First-principles data

When Rh7Te (Fm-3m) is calculated with r2SCAN, the K0 is 249 GPa. When FePtO4 (Imm2) is calculated with CHGNet 0.3.0 (machine-learned potential), the cell volume per atom is 11.0 Å3/atom. We ran r2SCAN on Sc₅HfIn₆ (No. 71) (remark: metallic, and in good metals electrons carry most of the heat) and found that its Pugh ratio (K/G) is 1.62, its longitudinal elastic wave velocity (vl) is 4.53 km s⁻¹, its shear sound velocity is 2.63 km s⁻¹, its mean sound speed is 2.92 km s⁻¹, its θD is 310 K and its lower limit of lattice thermal conductivity is 0.69 W m-1 K-1. When a-Hf₀.₇₁Al₀.₂₉O₀.₇₆N₀.₇₃ is calculated with r²SCAN+rVV10 (remark: a learned potential made the glass), the optical dielectric constant is 5.44 and the static dielectric constant is 21.7. We ran DD-RSH-CAM on a vacant O site in α-MgSO₄ (8g (0.23, 0.46, 0.25)) (remark: further charges may be stable) and found that its (+1/+2) level relative to the valence band maximum is 2.19 eV, its (+1/+2) level's depth below the conduction band minimum is 8.51 eV, its (0/+1) level relative to the valence band maximum is 3.74 eV and its (0/+1) level's depth below the conduction band minimum is 6.97 eV. We ran r2SCAN on Ba₂Lu₂O₅ (No. 46) (temp. 300 K) and found that its intragranular κ_lat along the a axis (grain size 100 nm) is 1.6 W m-1 K-1, its phonon thermal conductivity in the b direction inside one 100 nm grain is 1.8 W m-1 K-1 and its lattice thermal conductivity along the c axis within a single 100 nm grain is 1.8 W m-1 K-1. When a K-for-Ba substitution in double perovskite Ba₂MgWO₆ (No. 225) is calculated with DD-RSH-CAM (remark: further charges may be stable), the (−1/0) level relative to the valence band maximum is 1.63 eV and the (−1/0) level's depth below the conduction band minimum is 3.90 eV. We ran r2SCAN on Y₂NiSi (No. 11) (remark: metallic, and in good metals electrons carry most of the heat) and found that its Pugh ratio (K/G) is 1.91, its longitudinal elastic wave velocity (vl) is 5.19 km s⁻¹, its shear sound velocity is 2.88 km s⁻¹, its mean sound speed is 3.21 km s⁻¹, its θD is 344 K and its lower limit of lattice thermal conductivity is 0.79 W m-1 K-1. When W₂Se₃S (No. 187) is calculated with r²SCAN+rVV10 and r²SCAN, the maximum e33 over all directions is 0.00 C/m2, the largest longitudinal piezoelectric modulus d is 0.0 pC/N, the largest shear component of the piezoelectric strain tensor is 0.0 pC/N, the hydrostatic charge coefficient dh (absolute value) is 0.0 pC/N, the maximum longitudinal piezoelectric voltage coefficient g33* is 0.1 mV m/N and the maximum thickness-mode electromechanical coupling coefficient k_t² is 0.0 %. We ran r²SCAN+rVV10 on Sr₂AgAs (No. 225) and found that its K0 is 43 GPa. When Rb₂HgSe (No. 225) is calculated with PBEsol, the lowest ω_opt(Γ) (< 0 if imaginary) is 41.54 cm⁻¹, the direction-averaged optical dielectric constant is 6.423, the n∞ (orientational average) is 2.534 and the optical anisotropy Δn (ne − no) is 0.000. We ran r2SCAN on Ca₂Sn (No. 194) and found that its average Bader volume of Ca is 16.6 Å3 and its average Bader volume of Sn is 56.9 Å3. We ran r2SCAN on SrPdZnGa₂ (No. 119) and found that its stiffness matrix element C11 is 114 GPa, its stiffness matrix element C13 is 64.1 GPa, its stiffness matrix element C33 is 83.5 GPa and its stiffness matrix element C66 is 17.2 GPa. When LiMg3Sc4Pt4 (P-1) is calculated with r2SCAN, the crystal density is 7.889 g/cm³, the mean nearest-neighbour distance is 2.730 angstrom, the a is 5.100 angstrom, the b lattice parameter is 6.977 angstrom, the c-axis length is 6.983 angstrom and the average nearest-neighbor distance around Mg (CN = 12) is 2.947 angstrom. We ran r2SCAN on SrMgNi₂In₄ (No. 38) and found that its worst-axis resistivity scaling figure of merit ρ0 × λ is 21.9 ×10⁻¹⁶ Ω m². We ran r²SCAN+rVV10 on Pm-3m YZn(110) on C2/m Y2Si2O7(110) (remark: this method failed a lab check: work of separation) and found that its interfacial work of separation is 1.31 J m-2. When BiPt2O6 (P-31m) is calculated with r2SCAN, the interband imaginary permittivity ε″ at 3 eV is 4.9 and the interband imaginary permittivity ε″ at 5 eV is 8.7. We ran r2SCAN on Mn4Ni15Si (P4/mmm) and found that its density of states at the Fermi level is 0.46 per eV per atom. We ran r²SCAN with HSE06 band edges on a H interstitial in Nd(IO₃)₃ (No. 14) (remark: further charges may be stable; 4f levels left out) and found that its (−1/+1) level relative to the valence band maximum is 3.29 eV and its (−1/+1) level's depth below the conduction band minimum is 1.61 eV. When interstitial Al in Bi3Al5O12 (Ia-3d) is calculated with r²SCAN with HSE06 band edges (remark: further charges may be stable), the (+1/+3) level relative to the valence band maximum is 3.07 eV and the (+1/+3) level's depth below the conduction band minimum is 1.29 eV. When LaMnGaO5 (Pbam) is calculated with r²SCAN+U, the modulus of rigidity (G) is 78.6 GPa, the tensile modulus is 206 GPa, the Poisson's coefficient ν is 0.31, the crystal density is 6.00 g/cm³, the B is 177 GPa and the universal anisotropic index is 0.28. We ran HSE12s on BaAuP (No. 119) and found that its DOS near EF (about ±0.4 eV) is 0.180 states/eV per atom. We ran r2SCAN on Y₃InO₆ (No. 36) and found that its crystal density is 5.76 g/cm³. When Mg₂Zn₃STe₄ (No. 160) is calculated with MS2, the harmonic mean of the directional hole effective masses is 0.300 m_e.